Simulation summary

Crystal	Space group	System	Functional	Remark	Result
(111)-oriented NdCuSb2 surface	P4/nmm, #129	-	DFT-r2SCAN	-	surface energy per unit area 0.80 J/m2
CdGaSbSe	R3m, #160	Si(Ga) center	DFT-HSE06	-	transition level ε(+1/0) measured from the VBM 0.97 eV; transition level ε(+1/0) measured down from the CBM 0.00 eV
(001)-oriented BaCaFeF7 surface	P2/c, #13	outermost layer 3 F, subsurface Ba, from the bulk band edges	r²SCAN+U	-	surface electron affinity χ 3.46 eV
K2Zn(SeO3)2	R-3m, #166	T/K = 300	DFT-r2SCAN	-	κL along a 2.1 W/(m·K); lattice thermal conductivity κl in the b direction 2.1 W/(m·K); κL along c 1.1 W/(m·K)
antiperovskite Mn3CuN	Pm-3m	Cu migration by the interstitial mechanism, path: the easiest	r²SCAN on a learned potential's paths	-	migration barrier 0.45 eV
NaFeB2O5	P-1, #2	-	DFT-r2SCAN	-	maximum local magnetic moment 3.92 μ_B; μ0M 0.00 T; energy of the lowest non-ferromagnetic order relative to the ferromagnetic state -27 meV per magnetic atom
CsCl-type LiAg	Pm-3m	(210) surface	DFT-r2SCAN	-	surface energy per unit area 0.78 J/m2
Ni5RhGa2	Pbam, #55	-	DFT-r2SCAN	-	ρ × λ (worst axis) 14.5 ×10⁻¹⁶ Ω m²; transport spin polarisation 18 %
VPt6Ag	P4/mmm, #123	-	DFT-r2SCAN	-	logarithmic derivative of the magnetic moment with respect to volume 3.70; bulk modulus under hydrostatic loading 237 GPa
VSbO2	C2/m	-	r²SCAN+U	-	magnetic moment per atom 0.54 μ_B/atom
Gd3NiGa5	P-62m, #189	-	DFT-r2SCAN	-	mean Bader atomic volume of gadolinium 18.2 Å3; mean Bader atomic volume of nickel 16.9 Å3; mean Bader atomic volume of gallium 20.9 Å3
Li3Dy2TmSe6	C2/m, #12	-	DFT-r2SCAN	-	average Bader charge of Li 0.91 e; average Bader charge of Dy 1.88 e; average Bader charge of Tm 1.91 e; average Bader charge of Se -1.40 e
Mn3Co4Ga	I4/mmm, #139	-	DFT-r2SCAN	-	manganese 3d density of states at the Fermi energy per eV per manganese atom 0.63; cobalt 3d density of states at the Fermi energy per eV per cobalt atom 0.63; gallium 4s density of states at the Fermi energy per eV per gallium atom 0.029; gallium 4p density of states at the Fermi energy per eV per gallium atom 0.15
PdAuO2	P63/mmc, #194	In(Au) center, site fraction 1/8	TM	doubtful: it includes the strain energy of another functional's geometry	substitution energy E_sub -1.21 eV
SrCaZnSbAs	Cmc21	-	r²SCAN+rVV10 and r²SCAN	-	maximum TSM electromechanical coupling k² 12.2 %; maximum clamped-film piezoelectric constant e31,f 1.07 C m⁻²; maximum energy harvesting figure of merit 7.2 GPa
La3CuGeSe7	P63	Sb on Ge's site	r²SCAN+rVV10 with HSE06 band edges	-	ZPL position for hole capture by a center of charge 0 1.11 eV; lattice reorganization energy λ (h⁺ capture, initial q = 0) 0.29 eV; average phonon energy ⟨ħω⟩ for hole trapping at a defect of charge 0 19 meV; lower limit on the Huang–Rhys factor for hole capture by a center of charge 0 15.2; classical barrier ΔEb for non-radiative hole capture in the 0 charge state 0.57 eV; luminescence peak if a centre of charge 0 captures a hole radiatively 0.82 eV